{"formula": "a-Si4N2O5", "case": "electrons trapped by the film itself, ⟨…⟩ over sites", "xc": "HSE06", "remark": "this method missed its lab check in oxides; a learned potential made the glass; HSE06 spreads holes too much in silica; often inside a band", "vertical level above valence band (charge -1 to -2) [eV]": 6.21, "vertical level below conduction band (charge -1 to -2) [eV]": -0.75}
{"formula": "a-Al2O3", "case": "N_i center, ⟨…⟩ over sites", "xc": "HSE06", "remark": "this method missed its lab check; a learned potential made the glass; only 1 of 6 sites gave a value", "vertical level above valence band (charge 0 to +1) [eV]": -0.04, "vertical level below conduction band (charge 0 to +1) [eV]": 5.35}
{"formula": "a-Si3N4", "case": "I_N center, ⟨…⟩ over sites", "xc": "HSE06", "remark": "this method missed its lab check in oxides; a learned potential made the glass; only 3 of 6 sites gave a value", "vertical level above valence band (charge +2 to +1) [eV]": 2.92, "vertical level below conduction band (charge +2 to +1) [eV]": 1.25, "vertical level above valence band (charge -1 to 0) [eV]": 1.08, "vertical level below conduction band (charge -1 to 0) [eV]": 3.20}